Q: What does r2SCAN meta-GGA give for Ag2POF5 (Imm2)?
A: The unit-cell volume is 285.6 Å³ and the number of formula units Z is 2.

Q: What does SevenNet-0 (machine-learned potential) give for AlTiO3 (P6_3/mmc)?
A: The unit-cell volume (10 atoms) is 105.8 Å³.

Task: estimate the DFT (PBE) result for rhombohedral LAO.
Answer: unit-cell volume (hexagonal axes, 30 atoms) 334.4 Å³ and volume per atom 11.15 Å³

Q: What does r2SCAN meta-GGA give for In2B2As3Sb (Fmm2)?
A: The unit-cell volume is 693.2 Å³, the number of atoms in the cell is 32 and the volume per atom is 21.66 Å³.

Q: What does DFT (PBEsol) give for AgRu (R-3m)?
A: The unit-cell volume (hexagonal axes) is 89.05 Å³, the number of atoms in the cell is 6 and the volume per atom is 14.84 Å³.

Task: estimate the r²SCAN+rVV10 result for La6SiTe7 (R3).
Answer: unit-cell volume (hexagonal axes) 1330 Å³ and number of atoms in the cell 42

Task: estimate the r2SCAN meta-GGA result for Pt2MgSr8 (C2/m).
Answer: unit-cell volume (Z = 2) 858.9 Å³ and volume per atom 39.04 Å³

Task: estimate the DFT (PBEsol) result for MnIn3Mg2S8 (R-3m).
Answer: unit-cell volume (hexagonal axes, 42 atoms) 894.4 Å³

Task: estimate the MACE-MPA-0 (machine-learned potential) result for Mn3Ge (P6_3/mmc).
Answer: unit-cell volume 94.94 Å³ and number of atoms in the cell 8

Q: What does rev-vdW-DF2 give for Hf2S (P63/mmc)?
A: The unit-cell volume is 115.0 Å³, the number of atoms in the cell is 6 and the volume per atom is 19.16 Å³.

Q: What does PET-OMat-S (machine-learned potential) give for Ag2MgSiSe4 (I-42m)?
A: The unit-cell volume (Z = 2) is 413.2 Å³.

Q: What does PET-OMAD-S (machine-learned potential) give for Be2SrN2 (I4/mcm)?
A: The unit-cell volume (20 atoms) is 233.0 Å³.

Task: estimate the r²SCAN+rVV10 result for PdKBr3 (Pnma).
Answer: unit-cell volume (Z = 4) 540.8 Å³ and volume per atom 27.04 Å³

Q: What does DFT (PBEsol) give for Ge3Si (P-4m2)?
A: The unit-cell volume (4 atoms) is 88.71 Å³.

Task: estimate the DFT (PBEsol) result for AgAu2Y3Cd2Mg (Ama2).
Answer: unit-cell volume (36 atoms) 791.4 Å³

Task: estimate the r²SCAN+rVV10 result for HfCoS3 (C2/m).
Answer: unit-cell volume 409.2 Å³, number of formula units Z 4 and volume per atom 20.46 Å³

Q: What does HSE06 hybrid DFT give for Ca6La3SrBa2 (I4mm)?
A: The unit-cell volume (Z = 2) is 1129 Å³.

Task: estimate the r2SCAN meta-GGA result for calcium sulfate (I4_1/a).
Answer: unit-cell volume 273.4 Å³ and number of atoms in the cell 24

Q: What does r²SCAN+rVV10 give for Ga3Mo2S7 (P-6)?
A: The unit-cell volume is 496.3 Å³, the number of atoms in the cell is 24 and the volume per atom is 20.68 Å³.

Q: What does r2SCAN meta-GGA give for Zn2PdCo2 (I4/mmm)?
A: The unit-cell volume is 126.4 Å³ and the number of atoms in the cell is 10.

Task: estimate the DFT (PBEsol) result for NiPt4W2Si5 (Pm).
Answer: unit-cell volume 173.8 Å³ and number of formula units Z 1

Task: estimate the r2SCAN meta-GGA result for Li6GeO4Br2 (F-43m).
Answer: unit-cell volume 707.2 Å³ and number of formula units Z 4

Task: estimate the vdW-DF-cx result for HgBaOTe (Cmc2_1).
Answer: unit-cell volume 447.4 Å³ and number of formula units Z 4

Q: What does r²SCAN+rVV10 give for La2H5 (P6_3/mmc)?
A: The unit-cell volume is 188.3 Å³ and the number of atoms in the cell is 14.

Task: estimate the r2SCAN meta-GGA result for W2HgSe2S2 (P-3m1).
Answer: unit-cell volume (7 atoms) 150.2 Å³

Task: estimate the HISS result for Al6Zn2Rh (P-62m).
Answer: unit-cell volume (Z = 1) 138.0 Å³

Task: estimate the rSCAN result for Ga6P3As2Sb (P3m1).
Answer: unit-cell volume 271.1 Å³ and number of formula units Z 1

Q: What does r²SCAN+rVV10 give for CrNaK2F6 (Fm-3m)?
A: The unit-cell volume is 547.6 Å³ and the number of atoms in the cell is 40.

Q: What does PET-OMat-S (machine-learned potential) give for CdCaGe (P4/nmm)?
A: The unit-cell volume (6 atoms) is 146.4 Å³.

Q: What does N12 give for Al2Rh4FeHg (P4/mmm)?
A: The unit-cell volume (8 atoms) is 113.2 Å³ and the volume per atom is 14.15 Å³.

Task: estimate the r2SCAN meta-GGA result for Sc2BeGeS6 (P2_1/c).
Answer: unit-cell volume 872.8 Å³ and number of atoms in the cell 40

Q: What does PET-OMAD-S (machine-learned potential) give for CuBaSi (P4/nmm)?
A: The unit-cell volume is 166.9 Å³ and the number of formula units Z is 2.